DFT results

Calculations on La3InS6 (space group P21212) with r²SCAN yield a valence-band separation E_v1 − E_v2 of 0.00 eV. Calculations on ordered BaTe0.5Se0.25S0.25 (space group P2/m) with r2SCAN+rVV10 yield a valence-band separation E_v1 − E_v2 of 0.00 eV. With r²SCAN, we obtain for NbON (space group C2/m) a valence-band separation E_v1 − E_v2 of 0.29 eV. With r²SCAN, we obtain for LiYZnP2 (space group P3m1) a valence-band separation E_v1 − E_v2 of 0.00 eV.